SrCdGa4O8 [Imm2] by r2SCAN shifted to the HSE06 gap -> static refractive index n(0) 1.82, optical dielectric constant 3.31, index of refraction at 589 nm 1.85, long-wavelength birefringence 0.032, optical birefringence at 589 nm 0.032, Abbe number Vd 33
Pb2Te2O7 [Cm] by r2SCAN shifted to the HSE06 gap -> static refractive index n(0) 2.10, optical dielectric constant 4.40, index of refraction at 589 nm 2.18, long-wavelength birefringence 0.066, optical birefringence at 589 nm 0.079, Abbe number Vd 18
SrMg2Bi2 [C2/m] by r2SCAN+rVV10 shifted to the HSE06 gap -> static refractive index n(0) 3.61, optical dielectric constant 13.0, index of refraction at 589 nm 4.85, long-wavelength birefringence 0.535, optical birefringence at 589 nm 1.382, direct absorption onset at α = 1 μm⁻¹ 0.85 eV
BaAg2SnSe4 [I222] by r2SCAN+rVV10 shifted to the HSE06 gap -> static refractive index n(0) 2.66, optical dielectric constant 7.08, index of refraction at 589 nm 3.01, long-wavelength birefringence 0.213, optical birefringence at 589 nm 0.323, direct absorption onset at α = 1 μm⁻¹ 2.06 eV
RbLiCl2 [Cmcm] by r2SCAN+rVV10 shifted to the HSE06 gap -> static refractive index n(0) 1.59, optical dielectric constant 2.52, index of refraction at 589 nm 1.60, long-wavelength birefringence 0.009, optical birefringence at 589 nm 0.009, Abbe number Vd 53
AgBi2SbO6 [R3] by r2SCAN shifted to the HSE06 gap+SOC -> static refractive index n(0) 2.33, optical dielectric constant 5.41, index of refraction at 589 nm 2.44, long-wavelength birefringence 0.062, optical birefringence at 589 nm 0.085, Abbe number Vd 14
YBiIrO6 [P-31c] by r2SCAN shifted to the HSE06 gap -> static refractive index n(0) 3.36, optical dielectric constant 11.3, index of refraction at 589 nm 2.05, long-wavelength birefringence 0.176, optical birefringence at 589 nm 0.067, direct absorption onset at α = 1 μm⁻¹ 1.11 eV
Sr2AcPaSb4 [P2/m] by r2SCAN shifted to the HSE06 gap+SOC -> static refractive index n(0) 3.91, optical dielectric constant 15.3, index of refraction at 589 nm 3.11, long-wavelength birefringence 0.391, optical birefringence at 589 nm 0.331, direct absorption onset at α = 1 μm⁻¹ 0.51 eV
Rb6AgF8 [P-1] by r2SCAN shifted to the HSE06 gap -> static refractive index n(0) 1.48, optical dielectric constant 2.20, index of refraction at 589 nm 1.50, long-wavelength birefringence 0.056, optical birefringence at 589 nm 0.067, Abbe number Vd 45
Cs4RbNaSb2 [P-6m2] by r2SCAN+rVV10 shifted to the HSE06 gap -> static refractive index n(0) 2.61, optical dielectric constant 6.83, index of refraction at 589 nm 3.17, long-wavelength birefringence 0.040, optical birefringence at 589 nm 0.062, direct absorption onset at α = 1 μm⁻¹ 1.18 eV
MnW(PO4)2 [P21/m] by r2SCAN+U shifted to the HSE06 gap -> static refractive index n(0) 1.84, optical dielectric constant 3.39, index of refraction at 589 nm 1.90, long-wavelength birefringence 0.048, optical birefringence at 589 nm 0.056, direct absorption onset at α = 1 μm⁻¹ 2.25 eV
NaNbO2 [P63/mmc] by r2SCAN shifted to the HSE06 gap -> static refractive index n(0) 2.70, optical dielectric constant 7.29, index of refraction at 589 nm 3.07, long-wavelength birefringence 0.940, optical birefringence at 589 nm 1.376, direct absorption onset at α = 1 μm⁻¹ 2.41 eV
Na4Sc3InS8 [R-3m] by r2SCAN shifted to the HSE06 gap -> static refractive index n(0) 2.36, optical dielectric constant 5.56, index of refraction at 589 nm 2.53, long-wavelength birefringence 0.174, optical birefringence at 589 nm 0.263, direct absorption onset at α = 1 μm⁻¹ 2.40 eV
GdGa3(BO3)4 [R32] by r2SCAN shifted to the HSE06 gap -> static refractive index n(0) 1.73, optical dielectric constant 2.98, index of refraction at 589 nm 1.74, long-wavelength birefringence 0.057, optical birefringence at 589 nm 0.059, Abbe number Vd 86
Li2CuPdCl6 [P1] by r2SCAN shifted to the HSE06 gap -> static refractive index n(0) 2.10, optical dielectric constant 4.39, index of refraction at 589 nm 2.66, long-wavelength birefringence 0.288, optical birefringence at 589 nm 0.975, direct absorption onset at α = 1 μm⁻¹ 2.10 eV
NaCuMgSe2 [P2/c] by r2SCAN shifted to the HSE06 gap -> static refractive index n(0) 2.21, optical dielectric constant 4.89, index of refraction at 589 nm 2.33, long-wavelength birefringence 0.045, optical birefringence at 589 nm 0.052, Abbe number Vd 13